Computed values

At the r2SCAN-L level, KLa$_2$MnO$_5$ [Immm, No. 71] shows an average DOS within approximately ±0.4 eV of the Fermi level of 0.176 states/eV per atom, a spin polarization ratio near the Fermi energy of 99.76 % and a largest atomic spin magnetic moment of 3.669 μB.
At the r²SCAN level, CsPdH$_2$ [Cmcm, No. 63] shows a plasma frequency ω$_p$ of 2.62 eV, a Fermi velocity v$_F$ (rms) of 6.94 ×10⁵ m/s, a ρ$_0$ × λ of 55.3 ×10⁻¹⁶ Ω m², a minimum plasma frequency of 0.54 eV, a ħω_p (max) of 4.43 eV and a resistivity–mean free path product along the best axis of 20.5 ×10⁻¹⁶ Ω m².
According to r²SCAN, the (20$\bar{2}$1) surface of AlZr$_3$N$_2$ [P6$_3$/mmc, No. 194] has a surface energy per unit area of 1.78 J/m².
According to r²SCAN, TaCo$_5$ [Cmmm, No. 65] (with the lattice vectors of TaRh$_5$) has a magnetization M of 1.33 μB/atom.
According to r2SCAN+rVV10, Ir$_2$CuZn [P4mm, No. 99] (under uniaxial strain of +0.75% in the [100] direction) has an average DOS within approximately ±0.2 eV of the Fermi level of 0.709 states/eV per atom, a ⟨v$_F$⟩ of 3.728 10⁵ m/s, a strain energy of 0.685 meV atom⁻¹ and a σ (uniaxial, tension positive) of 2.005 GPa.
According to r²SCAN, interstitial N in amorphous LaAlO3 (mean over sites) (remark: the same calculation in HSE06 failed its lab check; a learned potential made the glass) has a (0/-3) defect level above the top of the valence band of 2.13 eV.
At the r²SCAN level, the (10$\bar{1}$0) surface of MgZnS$_2$ [P3m1, No. 156] (ZnS-terminated, with MgS beneath, from the bulk band edges) shows a surface ionization energy of 7.03 eV.
According to r²SCAN, ScZrRu$_2$ [P4/mmm, No. 123] has a ρ$_{0λ}$ within the basal plane of 11.14 10⁻¹⁶ Ω m² and a bulk resistivity × MFP, c direction of 13.68 10⁻¹⁶ Ω m².
At the r2SCAN+U level, tetragonal lithium manganese(III) oxide shows a max. AM spin splitting of 0.31 eV and an average altermagnetic spin splitting of 0.076 eV.
According to r²SCAN, PuB2C [R-3m] has a ΔH$_f$ of -0.52 eV per atom.
According to HSE, C$_{16}$H$_{18}$ClNO [P$\bar{1}$, No. 2] has a calculated band gap E$_g$ of 3.92 eV.
According to Boltzmann equation in r2SCAN, with Lu's mass set to 45, vaterite lutetium borate [C2/c, No. 15] (temperature: 300, mass of: Lu, mass: 45.0) has a relative coherence contribution to the lattice thermal conductivity at 300 K (BTE, r2SCAN, one element's mass changed) of 11.84 %, a relative weight of four-phonon processes in the scattering of heat-conducting phonons at 300 K after changing the mass of one atomic species (r2SCAN Boltzmann transport) of 6.1 %, a phonon MFP at 50% κ$_L$ accumulation at 300 K from the r2SCAN BTE with the atomic mass of one element modified of 51.5 nm, a BTE-calculated LTC along the a axis at 300 K using r2SCAN with one element assigned a different mass of 6.02 W m-1 K-1, a κ$_l$,b (300 K, BTE, r2SCAN, mass substitution on one element) of 5.65 W m-1 K-1 and a phonon thermal conductivity in the c direction at 300 K from the BTE with r2SCAN force constants and one element assigned a different mass of 7.40 W m-1 K-1.
At the r2SCAN+rVV10 level, CoGeNS$_2$ [P6$_3$/mmc, No. 194] shows a density ρ of 5.09 g/cc, an energy relative to the most stable decomposition products of 149 meV atom⁻¹ and a cohesive energy per atom of 4.26 eV per atom.
According to r²SCAN, Ca2ScPt4Ge3 [P-4m2] has a position of the reflectivity dip of 630 nm and a reflectance at the dip of 39 %.
At the r²SCAN level, Mo$_2$Pd$_4$Pt$_3$ [P$\bar{1}$, No. 2] shows a CIELAB lightness of 86, a CIELAB a* of 0.00, a CIE 1976 b* coordinate of -1 and a colour coordinate C* (CIELAB) of 1.
According to r²SCAN, Nd$_2$Zn$_{17}$ [R$\bar{3}$m, No. 166] has a plasma frequency of 4.3 eV, a square root of the mean-square Fermi velocity of 0.75 ×10⁶ m/s, a N_↑(E$_F$) + N_↓(E$_F$) of 0.20 per eV per atom, an electron-phonon interaction constant λ$_{el}$-ph of 0.27, a transport EPC parameter of 0.27 and a phonon energy ħω where cumulative λ$_{tr}$(ω) reaches λ$_{tr}$/2 of 14 meV.